First-principles data

hybrid DFT (HSE06) predicts that AcNaS₂ [R-3m] has a unit cell volume (hexagonal axes, 12 atoms) of 329.0 Å³.

r²SCAN+rVV10 predicts that WTeO6 [R-3] has a unit cell volume (hexagonal axes) of 284.6 Å³ and a number of atoms in the cell of 24.

DFT-PBEsol predicts that CdPb₃S₅Sn [R3m] has a unit cell volume (hexagonal axes) of 720.3 Å³ and a number of formula units Z of 3.

DFT-PBEsol gives Fe₅Ni₂Pt₃ [P4/mmm] a unit cell volume (Z = 1) of 124.2 Å³.

r²SCAN+D3(BJ)-ATM gives MgNa₂Se₄Sn [I-4] a unit cell volume (16 atoms) of 456.7 Å³.

HSE06+D3 predicts that CuHg₂InSe₄ [Cm] has a unit cell volume (Z = 2) of 413.3 Å³.

MACE-MPA-0 (machine-learned potential) gives Mn2Nb2O7 [C2/m] (remark: not the ground state) a unit cell volume of 326.3 Å³ and a number of atoms in the cell of 22.

DFT (r2SCAN) predicts that Au₂CaGe₂Sr [P-6m2] has a unit cell volume of 135.4 Å³, a number of formula units Z of 1 and a volume per atom of 22.57 Å³.

optB86b-vdW predicts that BrCsK₈ [R3m] has a unit cell volume (hexagonal axes) of 1993 Å³, a number of formula units Z of 3 and a volume per atom of 66.42 Å³.

SG4 predicts that CrTiV₂ [Immm] has a unit cell volume (Z = 2) of 106.5 Å³ and a volume per atom of 13.32 Å³.

DFT-PBE predicts that InF3 [Pm-3m] has a unit cell volume of 73.04 Å³ and a number of formula units Z of 1.

DFT-PBEsol predicts that AgBiS₂ [R-3m] has a unit cell volume (hexagonal axes, 12 atoms) of 254.7 Å³.